Crystal  Symmetry  System  Method  Remark  Result  experiment
YPtSb  F-43m  Y vacancy, in the growth that favours it most  r2SCAN with HSE06 band edges  -  charge-state 0 formation energy (E$_F$ at the VB maximum) 2.21 eV; charge-state -1 formation energy (E$_F$ at the VB maximum) 2.23 eV; charge-state -2 formation energy (E$_F$ at the VB maximum) 2.27 eV; charge-state -3 formation energy (E$_F$ at the VB maximum) 2.38 eV  -
TlSrVO$_4$  P2$_1$2$_1$2$_1$, No. 19  -  r2SCAN meta-GGA  -  elastic modulus c$_{11}$ 110 GPa; elastic modulus c$_{12}$ 37.3 GPa; elastic modulus c$_{13}$ 46.6 GPa; elastic modulus c$_{22}$ 118 GPa; elastic modulus c$_{23}$ 37.2 GPa; elastic modulus c$_{33}$ 112 GPa  -
HgAsP  P3m1, No. 156  -  r2SCAN+rVV10  -  E_above_hull 66 meV per atom; energy of cohesion 2.38 eV/atom; mass per unit volume 6.80 g/cm^3; spin-orbit-corrected formation energy per atom 0.087 eV/atom  -
Mn$_2$Pt$_4$ZnGa  P4/mmm, No. 123  -  r2SCAN meta-GGA  -  net magnetic moment μ 1.10 Bohr magnetons per atom  -
Fe$_6$AlB$_2$  Immm, No. 71  -  r2SCAN meta-GGA  -  modulus of rigidity 89 GPa; modulus of elasticity 230 GPa  -
Ta$_4$Nb$_5$Rh$_2$  C2/m, No. 12  -  r2SCAN meta-GGA  -  modulus of rigidity 72.3 GPa; modulus of elasticity 194 GPa; Poisson's coefficient ν 0.34; mass per unit volume 12.2 g/cm^3; bulk modulus under hydrostatic loading 208 GPa; universal anisotropic index 0.08  -
(001) BaSrTi$_2$O$_6$ surface  P4/mmm, No. 123  top layer TiO$_2$, then SrO, from the bulk band edges  r2SCAN meta-GGA  -  surface EA 4.40 eV  -
Sr$_3$HfV$_2$O$_9$  C2, No. 5  -  r2SCAN+U  -  E_above_hull 19 meV per atom; mass per unit volume 6.19 g/cm^3; spin-orbit-corrected formation energy per atom -3.195 eV/atom  -
orthorhombic CaTiO$_3$  Pnma, No. 62  H interstitial ($\mathrm{H_{i}}$), growth conditions giving the lowest defect formation energy  r2SCAN with HSE06 band edges  By its imaginary polar vibration the perfect crystal would distort at 0 K, and these numbers are for the undistorted form  charge-state +1 formation energy (E$_F$ at the VB maximum) -1.77 eV; charge-state 0 formation energy (E$_F$ at the VB maximum) 2.15 eV; charge-state -1 formation energy (E$_F$ at the VB maximum) 6.78 eV  -
Mn3Si2Te6  P-31c  -  r2SCAN+rVV10  -  E_above_hull 30 meV per atom; energy of cohesion 3.51 eV/atom; mass per unit volume 5.40 g/cm^3; spin-orbit-corrected formation energy per atom -0.316 eV/atom  -
BaSrGa$_4$O$_8$  P$\bar{3}$1m, No. 162  -  PBEsol+D3  doubtful: it includes the strain energy of another functional's geometry  heat of formation -2.35 eV/atom  -
Zn$_3$BeS$_4$  R3m, No. 160  conduction electrons  HSE06 + spin-orbit coupling  -  max. power factor/τ (Seebeck magnitude ≥ 100 μV/K, T = 300 K) 2.0 ×10¹⁰ W/(m K² s); max. power factor/τ (Seebeck magnitude ≥ 100 μV/K, T = 600 K) 23 ×10¹⁰ W/(m K² s)  -
Ba3SrIrO6  R-3c  -  r2SCAN meta-GGA  -  vib. free energy (50 K) 46 meV per atom; vib. free energy (100 K) 43 meV per atom; vib. free energy (200 K) 29 meV per atom; vib. free energy (298 K) 5 meV per atom; vib. free energy (600 K) -108 meV per atom; vib. free energy (1000 K) -315 meV per atom  -
film of tetragonal InGaAs$_2$ (112) [zincblende (110)] on tetragonal CdSnP$_2$ (110), fit 2  -  -  r2SCAN+rVV10 with HSE06 band edges  not checked against measurements  valence band offset ΔE$_v$ (positive if lower in CdSnP$_2$) 0.46 eV; conduction band offset ΔE$_c$ (positive if lower in CdSnP$_2$) -0.18 eV  -
ScZrRh$_2$  P4/mmm, No. 123  -  r2SCAN meta-GGA  -  phonon-limited basal-plane resistivity at 300 K 22.08 μΩ cm; phonon-limited electrical resistivity ρ$_c$ at 300 K 19.60 μΩ cm; total EPC strength λ 0.599; electronic mean free path at T = 300 K 4.918 nm  -
CoPt6Mn5  Cmmm  -  PET-OMat-S (machine-learned potential)  without LO-TO splitting  maximum zone-center phonon frequency (no LO-TO splitting) 252 cm-1  -
Ca$_2$Ni$_4$SnAs$_3$  P$\bar{4}$m2, No. 115  -  r2SCAN meta-GGA  -  interband ε$_2$ at 0.5 eV 59; interband ε$_2$ at 0.75 eV 33; interband ε$_2$ at 1 eV 23; interband ε$_2$ at 1.25 eV 21; interband ε$_2$ at 1.5 eV 13; interband ε$_2$ at 2 eV 9.2  -
Mg$_2$Rh$_5$InB$_2$  P4/mbm, No. 127  -  r2SCAN meta-GGA  -  plasma frequency 4.01 eV; Fermi velocity v$_F$ (rms) 5.57 ×10⁵ m/s; λ × ρ$_0$ 17.7 ×10⁻¹⁶ Ω m²; minimum unscreened plasma frequency 3.16 eV; max. plasma freq. 5.32 eV; ρλ product along the best axis 10.2 ×10⁻¹⁶ Ω m²  -
PtAg$_3$  Pm$\bar{3}$m, No. 221  -  sX-LDA  -  mean density of states in a window of roughly ±0.4 eV centred on E$_F$ 0.201 states/eV per atom  -
GdNi$_2$As$_2$  I4/mmm, No. 139  -  r2SCAN meta-GGA  -  absorption cross section per unit volume of a small sphere in water from 400 to 700 nm 19 μm²/μm³; absorption cross section per unit volume of a small sphere in water from 700 to 1350 nm 5.5 μm²/μm³  -
ordered Cd$_{0.25}$Hg$_{0.75}$S  P$\bar{4}$3m, No. 215  ε$_{biax}$ = -3% in the (110) plane  r2SCAN meta-GGA  -  total energy per atom referenced to zero strain 11.76 meV per atom; half-trace of the in-plane stress tensor (compression negative) -2.305 GPa  -
CsCa(CO$_3$)F  P$\bar{6}$2m, No. 189  calculated at 300 K  r2SCAN meta-GGA  -  upper cut-off frequency enclosing 90% of the integrated spectral thermal conductivity κ(ω) for 100 nm grains 270 cm-1  -
Pd$_{12}$CuAg$_3$  P4/mmm, No. 123  -  r2SCAN meta-GGA  -  V$_{zz}$ at the Cu nucleus -0.31 ×10²¹ V/m²; (V$_{xx}$ − V$_{yy}$)/V$_{zz}$ at the Cu site 0.00; absolute value of eQV_zz/h at the copper nucleus 1.62 MHz; highest Cu NQR frequency 0.811 MHz  -
BaMg$_9$In$_3$  C2/m, No. 12  -  r2SCAN meta-GGA  -  ħω_p (intraband, unscreened) 4.58 eV; minimum unscreened plasma energy over polarizations 3.68 eV; lowest plasmon excitation energy 10.68 eV; plasmonic figure of merit −ε′/ε″ at 633 nm 1.0; solar absorptance of an opaque sample 23 %; light transmittance τ$_v$ of a 10 nm layer 19 %  -
rock-salt ScSb  Fm$\bar{3}$m, No. 225  -  r2SCAN meta-GGA  -  mass per unit volume 5.44 g/cm^3; energy of cohesion 4.39 eV/atom; density of states at the Fermi energy 0.144 per eV per atom  cohesive energy = 774 kJ/mol (heats of formation)
RbBa$_4$Sb$_3$O  I4/mcm, No. 140  -  HSE06 + spin-orbit coupling  -  undoped Seebeck coefficient at 900 K in the density-of-states scattering model -292 uV/K  -
sodalite-type Mg$_4$P$_6$N$_{12}$S  -  H interstitial ($\mathrm{H_{i}}$)  r2SCAN with HSE06 band edges  -  luminescence band width at 300 K for capture of a hole by the defect with charge -1 0.91 eV  -
Ti$_3$Po$_2$O$_{10}$  P$\bar{4}$m2, No. 115  -  HSE06 hybrid DFT  -  heat of formation -2.08 eV/atom  -
Ge$_3$Sn$_3$Se$_4$Te$_2$  C2/m, No. 12  -  PET-OMAD-S (machine-learned potential)  -  softest optical mode frequency at q = 0 (negative if unstable) -112.1 cm-1  -
VMn2CoIr2Ga2  P-4m2  -  r2SCAN meta-GGA  -  Co–Ga nearest-neighbor distance 2.54 Å; Ir–Ga nearest-neighbor distance 2.54 Å; Mn–Co nearest-neighbor distance 2.58 Å; Mn–Ir nearest-neighbor distance 2.58 Å; V–Mn nearest-neighbor distance 2.60 Å  -
Hf$_9$In$_2$Ga  P4/mmm, No. 123  -  r2SCAN meta-GGA  -  Fermi-level density of states 0.72 per eV per atom  -
AgAuF$_4$  I4/mcm, No. 140  -  PBE0  -  heat of formation -1.19 eV/atom  -